crystal; symmetry; method; remark; formation energy per atom [eV atom⁻¹]; experiment
calcium tungsten phosphide Ca₃W₂P₆; No. 139; MS0; doubtful: it includes the strain energy of another functional's geometry; -0.5; -
Rb2NaBO3; C2; r2SCAN; -; -2.1; -
intermetallic LiSrCu; No. 62; r2SCAN; -; 0.0; -
SrY2H8; P4/mmm; HSE06; -; -0.5; -
ScNi4Li; F-43m; PBEsol; -; -0.3; -
barium palladium germanide BaPdGe₃; No. 63; r2SCAN; -; -0.6; -
Pb₂Sb₂Te₅; No. 164; r²SCAN+rVV10; -; -0.3; -
calcium ruthenium nitride CaRuN₃; No. 63; PET-OMat-S (machine-learned potential); -; -0.2; -
strontium nickel germanide SrNi₄Ge₆; No. 121; r2SCAN; -; -0.2; -
Mn3Co4Ge6; Cmm2; r2SCAN; -; -0.1; -
ZrFe3B2; P6/mmm; HSE06; doubtful: it includes the strain energy of another functional's geometry; -0.1; -
intermetallic Ti₄VGa; No. 11; r2SCAN; -; -0.2; -
akimotoite (MgSiO₃); -; PBE; -; -2.7; formation enthalpy -1486.6 kJ/mol, or -3.0815 eV/atom (ilmenite, 298.15 K)
ScPtZn2; Fm-3m; optB86b-vdW; doubtful: it includes the strain energy of another functional's geometry; -0.7; -
intermetallic NbNiAuZn; No. 99; r2SCAN; -; -0.2; -
nickel platinum fluoride NiPt₂F₁₁; No. 72; r²SCAN+U+rVV10; -; -1.5; -
rubidium plutonium bromide Rb₂PuBr₆; No. 225; r²SCAN+rVV10; -; -1.8; -
tantalum titanium carbide TaTi₂C; No. 65; RPA@r²SCAN; -; -0.4; -
lead titanium tantalum oxide Pb₄Ti₂Ta₂O₁₃; No. 20; HSE06; -; -2.4; -
MgRuIn4; I4/mcm; r2SCAN; -; -0.1; -
cesium cerium cadmium selenide CsCeCdSe₃; No. 63; r²SCAN+rVV10; -; -1.6; -
lead lanthanum zinc sulfide PbLa₂ZnS₅; No. 140; r2SCAN; -; -1.7; -
magnesium cobalt antimonide MgCoSb₆; No. 12; r²SCAN+rVV10; -; -0.1; -
iron cobalt germanide Fe₄CoGe₂; No. 166; r2SCAN; -; 0.0; -